DFT results

La2Y2In2O [I4/mmm]
functional: HSEsol
volume of the conventional unit cell: 372.9 Å³
number of formula units Z: 2
volume per atom: 26.64 Å³

TaRuCoMg [F-43m]
functional: DFT-PBEsol
volume of the conventional unit cell: 224.9 Å³
number of atoms in the cell: 16

orthorhombic NiTh$_{2}$N$_{3}$ [Immm]
functional: r2SCAN+rVV10
cell volume: 169.3 Å³
number of formula units Z: 2

monoclinic Ta$_{5}$Pt [C2/m]
functional: r2SCAN+D3(BJ)
volume of the unit cell (Z = 2): 206.7 Å³

rock-salt EuTe
functional: DFT-PBE
cell volume V: 277.4 Å³
number of atoms in the cell: 8

rhombohedral Ag$_{4}$Cu$_{3}$Al [R3m]
functional: DFT-PBEsol
volume of the unit cell (hexagonal axes, Z = 3): 351.1 Å³

monoclinic IrPSe$_{4}$ [P2/m]
functional: r2SCAN+rVV10
unit cell volume (6 atoms): 129.0 Å³
volume per atom: 21.50 Å³

rhombohedral Ge$_{2}$Te$_{3}$ [R-3m]
functional: r2SCAN+rVV10
cell volume V (hexagonal axes): 413.6 Å³
number of atoms in the cell: 15

orthorhombic NbRu$_{7}$ [Fmm2]
functional: TM
unit cell volume (32 atoms): 447.1 Å³

orthorhombic Ba$_{2}$Cd$_{2}$Cu$_{4}$ZnHg [C222]
functional: BEEF-vdW
cell volume: 484.0 Å³
number of formula units Z: 2
volume per atom: 24.20 Å³

Ni15Zn4As [P4/mmm]
functional: DFT-r2SCAN
volume of the conventional unit cell (20 atoms): 221.0 Å³

AlB2N3 [Imm2]
functional: optPBE-vdW
cell volume: 88.97 Å³
number of formula units Z: 2
volume per atom: 7.414 Å³

RbAg2BaTe4 [I4mm]
functional: DFT-r2SCAN
unit cell volume (16 atoms): 523.5 Å³

K2SnHfTe3Se [No. 6]
functional: SevenNet-l3i5 (machine-learned potential)
conventional cell volume: 269.3 Å³
number of formula units Z: 1

orthorhombic Ti$_{3}$Zn$_{2}$Ga$_{2}$ [Cmmm]
functional: DFT-r2SCAN
unit cell volume (14 atoms): 213.1 Å³

hexagonal Nd$_{3}$NiGaS$_{7}$ [P6$_{3}$]
functional: DFT-PBE
cell volume: 525.8 Å³
number of formula units Z: 2

tetragonal RbIr$_{2}$Sb$_{2}$ [I4/mmm]
functional: DFT-r2SCAN
cell volume V: 265.7 Å³
number of formula units Z: 2
volume per atom: 26.57 Å³

monoclinic CsPdTe [C2/m]
functional: DFT-r2SCAN
volume of the unit cell (Z = 4): 441.9 Å³
volume per atom: 36.83 Å³

cubic MoOsBe$_{4}$ [F-43m]
functional: DFT-r2SCAN
cell volume V: 236.6 Å³
number of formula units Z: 4

trigonal HgGaTeI [P3m1]
functional: optB86b-vdW
unit-cell volume: 133.5 Å³
number of formula units Z: 1
volume per atom: 33.38 Å³

tetragonal CuO [P4$_{2}$/mmc]
functional: DFT-PBE
cell volume V (Z = 2): 45.32 Å³

rhombohedral Pb$_{2}$NH [R-3m]
functional: DFT-PBEsol
unit cell volume (hexagonal axes): 201.6 Å³
number of atoms in the cell: 12

tetragonal CaTiVCoCu [P4/nmm]
functional: DFT-r2SCAN
unit cell volume: 170.6 Å³
number of formula units Z: 2

tetragonal CaIr$_{2}$Al$_{2}$ [P4/nmm]
functional: DFT-r2SCAN
unit cell volume (Z = 2): 180.4 Å³